First-principles data

hexagonal Al3BC [P6_3/mmc] was studied in r2SCAN, where its mean atoms-in-molecules (AIM) charge on Al equals 2.29 e, its mean atoms-in-molecules (AIM) charge on B equals -3.63 e and its mean atoms-in-molecules (AIM) charge on C equals -3.24 e.

Within r2SCAN, Co4InGe6 [I-42m] is found to have a mean atoms-in-molecules (AIM) charge on Co of -0.31 e, a mean atoms-in-molecules (AIM) charge on In of 0.68 e and a mean atoms-in-molecules (AIM) charge on Ge of 0.10 e.

Within r2SCAN, rhombohedral Sc2Pt3Al [R-3m] is found to have a mean atoms-in-molecules (AIM) charge on Sc of 1.65 e, a mean atoms-in-molecules (AIM) charge on Pt of -1.73 e and a mean atoms-in-molecules (AIM) charge on Al of 1.89 e.

triclinic Na2CuAuBr6 [P1] was studied in r2SCAN+rVV10, where its mean atoms-in-molecules (AIM) charge on Na equals 0.88 e, its mean atoms-in-molecules (AIM) charge on Cu equals 0.68 e, its mean atoms-in-molecules (AIM) charge on Au equals 0.49 e and its mean atoms-in-molecules (AIM) charge on Br equals -0.49 e.

Within r2SCAN+rVV10, orthorhombic C2H10Cl4N2Zn [P2_12_12_1] is found to have a mean atoms-in-molecules (AIM) charge on N of -1.13 e, a mean atoms-in-molecules (AIM) charge on H of 0.33 e, a mean atoms-in-molecules (AIM) charge on Zn of 1.16 e, a mean atoms-in-molecules (AIM) charge on C of 0.30 e and a mean atoms-in-molecules (AIM) charge on Cl of -0.69 e.

Within r2SCAN, cubic Ba2TbSbO6 [Fm-3m] is found to have a mean atoms-in-molecules (AIM) charge on Ba of 1.59 e, a mean atoms-in-molecules (AIM) charge on Tb of 2.17 e, a mean atoms-in-molecules (AIM) charge on Sb of 3.05 e and a mean atoms-in-molecules (AIM) charge on O of -1.40 e.

cubic YMgNiPd [F-43m] was studied in r2SCAN, where its mean atoms-in-molecules (AIM) charge on Y equals 1.62 e, its mean atoms-in-molecules (AIM) charge on Mg equals 1.52 e, its mean atoms-in-molecules (AIM) charge on Ni equals -1.34 e and its mean atoms-in-molecules (AIM) charge on Pd equals -1.80 e.

tetragonal Fr3MnH5 [I4/mcm] was studied in r2SCAN+rVV10, where its mean atoms-in-molecules (AIM) charge on Fr equals 0.77 e, its mean atoms-in-molecules (AIM) charge on Mn equals 0.98 e and its mean atoms-in-molecules (AIM) charge on H equals -0.66 e.

Within r2SCAN+rVV10, rhombohedral Ba4O3 [R-3m] is found to have a mean atoms-in-molecules (AIM) charge on Ba of 1.16 e and a mean atoms-in-molecules (AIM) charge on O of -1.48 e.

ScNiSn2 [Cmcm] was studied in r2SCAN, where its mean atoms-in-molecules (AIM) charge on Sc equals 1.54 e, its mean atoms-in-molecules (AIM) charge on Ni equals -0.80 e and its mean atoms-in-molecules (AIM) charge on Sn equals -0.37 e.

BaRu2Si2 [I4/mmm] was studied in r2SCAN, where its mean atoms-in-molecules (AIM) charge on Ba equals 1.31 e, its mean atoms-in-molecules (AIM) charge on Ru equals -1.00 e and its mean atoms-in-molecules (AIM) charge on Si equals 0.35 e.

Within r2SCAN, orthorhombic HfRhGe [Pnma] is found to have a mean atoms-in-molecules (AIM) charge on Hf of 1.67 e, a mean atoms-in-molecules (AIM) charge on Rh of -1.01 e and a mean atoms-in-molecules (AIM) charge on Ge of -0.66 e.

Within r2SCAN, cubic SrCaPtAg [F-43m] is found to have a mean atoms-in-molecules (AIM) charge on Sr of 1.31 e, a mean atoms-in-molecules (AIM) charge on Ca of 1.36 e, a mean atoms-in-molecules (AIM) charge on Pt of -1.76 e and a mean atoms-in-molecules (AIM) charge on Ag of -0.92 e.

orthorhombic Cr2RuIr5 [Amm2] was studied in r2SCAN, where its mean atoms-in-molecules (AIM) charge on Cr equals 1.07 e, its mean atoms-in-molecules (AIM) charge on Ru equals 0.06 e and its mean atoms-in-molecules (AIM) charge on Ir equals -0.44 e.

monoclinic TiNi4Ir [C2/m] was studied in r2SCAN, where its mean atoms-in-molecules (AIM) charge on Ti equals 1.47 e, its mean atoms-in-molecules (AIM) charge on Ni equals -0.17 e and its mean atoms-in-molecules (AIM) charge on Ir equals -0.80 e.

Within r2SCAN, monoclinic CoRuSe4 [P2_1/c] is found to have a mean atoms-in-molecules (AIM) charge on Co of 0.57 e, a mean atoms-in-molecules (AIM) charge on Ru of 0.42 e and a mean atoms-in-molecules (AIM) charge on Se of -0.25 e.

Pt4Cu4Au5 [I4/m] was studied in r2SCAN, where its mean atoms-in-molecules (AIM) charge on Pt equals -0.22 e, its mean atoms-in-molecules (AIM) charge on Cu equals 0.42 e and its mean atoms-in-molecules (AIM) charge on Au equals -0.16 e.

Within r2SCAN+U, tetragonal BaV7O9 [P4/mmm] is found to have a mean atoms-in-molecules (AIM) charge on Ba of 1.60 e, a mean atoms-in-molecules (AIM) charge on V of 1.42 e and a mean atoms-in-molecules (AIM) charge on O of -1.28 e.

tetragonal V2CrZn [P4/mmm] was studied in r2SCAN, where its mean atoms-in-molecules (AIM) charge on V equals 0.59 e, its mean atoms-in-molecules (AIM) charge on Cr equals -0.43 e and its mean atoms-in-molecules (AIM) charge on Zn equals -0.76 e.

Within r2SCAN, Hf6FeCo5 [Immm] is found to have a mean atoms-in-molecules (AIM) charge on Hf of 1.36 e, a mean atoms-in-molecules (AIM) charge on Fe of -1.37 e and a mean atoms-in-molecules (AIM) charge on Co of -1.36 e.

Within r2SCAN+U, TiVO4 [Pmn21] is found to have a mean atoms-in-molecules (AIM) charge on Ti of 2.40 e, a mean atoms-in-molecules (AIM) charge on V of 2.23 e and a mean atoms-in-molecules (AIM) charge on O of -1.16 e.

Ti6PdPt [Pm-3] was studied in r2SCAN, where its mean atoms-in-molecules (AIM) charge on Ti equals 0.85 e, its mean atoms-in-molecules (AIM) charge on Pd equals -2.34 e and its mean atoms-in-molecules (AIM) charge on Pt equals -2.79 e.

Within r2SCAN, monoclinic CaCuF5 [C2/c] is found to have a mean atoms-in-molecules (AIM) charge on Ca of 1.71 e, a mean atoms-in-molecules (AIM) charge on Cu of 1.79 e and a mean atoms-in-molecules (AIM) charge on F of -0.70 e.

Within r2SCAN, LaRhPdGa2 [I-4m2] is found to have a mean atoms-in-molecules (AIM) charge on La of 1.57 e, a mean atoms-in-molecules (AIM) charge on Rh of -0.80 e, a mean atoms-in-molecules (AIM) charge on Pd of -0.75 e and a mean atoms-in-molecules (AIM) charge on Ga of -0.01 e.

Within r2SCAN, cubic MgPdAuGa [F-43m] is found to have a mean atoms-in-molecules (AIM) charge on Mg of 1.63 e, a mean atoms-in-molecules (AIM) charge on Pd of -0.84 e, a mean atoms-in-molecules (AIM) charge on Au of -1.22 e and a mean atoms-in-molecules (AIM) charge on Ga of 0.43 e.

Within r2SCAN, orthorhombic NbV5Cr6 [Immm] is found to have a mean atoms-in-molecules (AIM) charge on Nb of 0.18 e, a mean atoms-in-molecules (AIM) charge on V of 0.47 e and a mean atoms-in-molecules (AIM) charge on Cr of -0.42 e.

rhombohedral Na2HfWO6 [R-3] was studied in r2SCAN, where its mean atoms-in-molecules (AIM) charge on Na equals 0.89 e, its mean atoms-in-molecules (AIM) charge on Hf equals 2.73 e, its mean atoms-in-molecules (AIM) charge on W equals 3.20 e and its mean atoms-in-molecules (AIM) charge on O equals -1.29 e.

Within r2SCAN+U, trigonal AcNiOsO6 [P312] is found to have a mean atoms-in-molecules (AIM) charge on Ni of 1.38 e, a mean atoms-in-molecules (AIM) charge on Ac of 2.43 e, a mean atoms-in-molecules (AIM) charge on Os of 2.75 e and a mean atoms-in-molecules (AIM) charge on O of -1.09 e.

Within r2SCAN+rVV10, rhombohedral Bi2MgTe4 [R-3m] is found to have a mean atoms-in-molecules (AIM) charge on Bi of 0.81 e, a mean atoms-in-molecules (AIM) charge on Mg of 1.62 e and a mean atoms-in-molecules (AIM) charge on Te of -0.81 e.

Rb2PdBr3F [Amm2] was studied in r2SCAN+rVV10, where its mean atoms-in-molecules (AIM) charge on Rb equals 0.86 e, its mean atoms-in-molecules (AIM) charge on Pd equals 0.55 e, its mean atoms-in-molecules (AIM) charge on Br equals -0.51 e and its mean atoms-in-molecules (AIM) charge on F equals -0.75 e.

Within r2SCAN+rVV10, orthorhombic Rb2PbInCl5 [Cmc2_1] is found to have a mean atoms-in-molecules (AIM) charge on Rb of 0.87 e, a mean atoms-in-molecules (AIM) charge on Pb of 1.31 e, a mean atoms-in-molecules (AIM) charge on In of 0.73 e and a mean atoms-in-molecules (AIM) charge on Cl of -0.76 e.

trigonal BaYPt2Ga2 [P-3m1] was studied in r2SCAN, where its mean atoms-in-molecules (AIM) charge on Ba equals 1.29 e, its mean atoms-in-molecules (AIM) charge on Y equals 1.77 e, its mean atoms-in-molecules (AIM) charge on Pt equals -1.58 e and its mean atoms-in-molecules (AIM) charge on Ga equals 0.05 e.